## K3Mn2Cl2F5 [I4/mmm]
r²SCAN+U results
largest sphere-integrated spin magnetisation: 4.20 μB

## CrPd9Bi2 [P4/mmm]
r2SCAN results
largest sphere-integrated spin magnetisation: 3.52 μB

## SrFeGaP [P4/nmm]
r2SCAN results
largest sphere-integrated spin magnetisation: 2.46 μB

## La$_2$MnO$_5$ [P2$_1$/c]
r²SCAN+U results
largest sphere-integrated spin magnetisation: 2.52 μB
splitting between spin-up and spin-down bands averaged over the top 1 eV of filled states: 0.021 eV
average spin splitting within 1 eV above the conduction band minimum: 0.009 eV

## RbRuCl6 [R-3m]
r²SCAN+rVV10 results
largest sphere-integrated spin magnetisation: 1.75 μB

## TaFeGe [P4/nmm]
r2SCAN results
largest sphere-integrated spin magnetisation: 2.73 μB

## GdB$_2$C$_2$ [P4/mbm]
r2SCAN results
largest sphere-integrated spin magnetisation: 7.00 μB
splitting between spin-up and spin-down bands averaged over the top 1 eV of filled states: 0.005 eV
average spin splitting within 1 eV above the conduction band minimum: 0.018 eV
maximum current spin polarization: 0.0 %
energy of the lowest competing magnetic order relative to the lowest altermagnetic order: 2.6 meV per magnetic atom

## CeCoH$_5$ [Cmcm]
r2SCAN results
largest sphere-integrated spin magnetisation: 0.90 μB
energy of the lowest competing magnetic order relative to the lowest altermagnetic order: -3.5 meV per magnetic atom

## Mo$_2$Co$_3$Rh$_3$ [P$\bar{6}$m2]
r2SCAN results
largest sphere-integrated spin magnetisation: 1.70 μB

## AgCu$_4$F$_7$ [Imm2]
r²SCAN+U results
largest sphere-integrated spin magnetisation: 0.75 μB
energy of the lowest competing magnetic order relative to the lowest altermagnetic order: -29 meV per magnetic atom

## Ni$_6$ZnGe [P$\bar{6}$m2]
r2SCAN results
largest sphere-integrated spin magnetisation: 0.41 μB

## AgNiO(AsO$_4$) [P$\bar{1}$]
r²SCAN+U results
largest sphere-integrated spin magnetisation: 1.31 μB

## Ba$_3$ZnRuIrO$_9$ [P$\bar{3}$m1]
r2SCAN results
largest sphere-integrated spin magnetisation: 1.40 μB

## Y$_8$NiAu$_2$ [C2/m]
r2SCAN results
largest sphere-integrated spin magnetisation: 0.55 μB

## TiSn$_2$V$_2$S$_6$ [C2/m]
r2SCAN results
largest sphere-integrated spin magnetisation: 1.76 μB

## NiCu [P-6m2]
r2SCAN results
largest sphere-integrated spin magnetisation: 0.44 μB

## KFe$_2$(PO$_4$)$_2$ [P2$_1$/c]
r²SCAN+U results
largest sphere-integrated spin magnetisation: 4.05 μB
splitting between spin-up and spin-down bands averaged over the top 1 eV of filled states: 0.002 eV
average spin splitting within 1 eV above the conduction band minimum: 0.002 eV
energy of the lowest competing magnetic order relative to the lowest altermagnetic order: 3.0 meV per magnetic atom

## MnNiSb$_4$ [P2/m]
r2SCAN results
largest sphere-integrated spin magnetisation: 3.47 μB

## AcAg$_3$F$_8$ [Cm]
r2SCAN results
largest sphere-integrated spin magnetisation: 0.42 μB

## MgCo$_4$P$_2$ [P4$_2$/mnm]
r2SCAN results
largest sphere-integrated spin magnetisation: 0.80 μB
splitting between spin-up and spin-down bands averaged over the top 1 eV of filled states: 0.018 eV
average spin splitting within 1 eV above the conduction band minimum: 0.033 eV
maximum current spin polarization: 0.0 %
energy of the lowest competing magnetic order relative to the lowest altermagnetic order: 7.4 meV per magnetic atom

## GdB12 [Fm-3m]
r2SCAN results
largest sphere-integrated spin magnetisation: 6.96 μB

## Cs$_4$NaAg$_3$F$_{12}$ [I4/mmm]
r2SCAN results
largest sphere-integrated spin magnetisation: 0.84 μB

## La$_3$FeInS$_7$ [P6$_3$]
r2SCAN results
largest sphere-integrated spin magnetisation: 3.39 μB
splitting between spin-up and spin-down bands averaged over the top 1 eV of filled states: 0.013 eV
average spin splitting within 1 eV above the conduction band minimum: 0.008 eV

## IrV2Te6 [C2/m]
r2SCAN results
largest sphere-integrated spin magnetisation: 1.91 μB